Computed values

When Co₂Cu₇ (P-31m) is calculated with MACE-MPA-0 (machine-learned potential), the cell volume is 105.6 Å³, the number of formula units Z is 1 and the volume per atom is 11.73 Å³.